First-principles data

Formula  Space group  Theory  Result
KCN3  P1, no. 1  hybrid DFT (HSE06)  unit cell volume 168.4 Å³; number of atoms in the cell 10
CaZrGa intermetallic  P4/nmm, no. 129  hybrid DFT (HSE06)  cell volume V (Z = 2) 157.2 Å³
Mg4ZrAg intermetallic  P4/mmm, no. 123  AM05+SOC  cell volume (Z = 1) 122.7 Å³; volume per atom 20.45 Å³
ordered Al0.625In0.375Se  Cm, no. 8  HSE06+D3  unit cell volume (32 atoms) 865.6 Å³
SiO2  P6_222, no. 180  MACE-MPA-0 (machine-learned potential)  unit cell volume 125.9 Å³; number of formula units Z 3
Ni2GeSi  P2_1/m, no. 11  PET-MAD-S 1.6 (machine-learned potential)  cell volume V 101.0 Å³; number of formula units Z 2
Ta2NbN3  P3  SevenNet-0 (machine-learned potential)  unit cell volume 139.2 Å³; number of atoms in the cell 12
Cu2NiPd4  C2/m  DFT (r2SCAN)  unit cell volume (Z = 2) 189.3 Å³
Y2TaNbO8 (yttrium tantalum niobium oxide)  P2, no. 3  MACE-MPA-0 (machine-learned potential)  volume of the unit cell 152.6 Å³; number of formula units Z 1; volume per atom 12.72 Å³
CuCrS2  R3m  DFT (PBEsol)  unit-cell volume (hexagonal axes, Z = 3) 183.7 Å³
Ti3VC2N2  R3m  DFT (r2SCAN)  volume of the conventional unit cell (hexagonal axes, Z = 3) 229.7 Å³; volume per atom 9.571 Å³
Cu5Pb intermetallic  R32, no. 155  hybrid DFT (HSE06)  unit cell volume (hexagonal axes) 257.7 Å³; number of formula units Z 3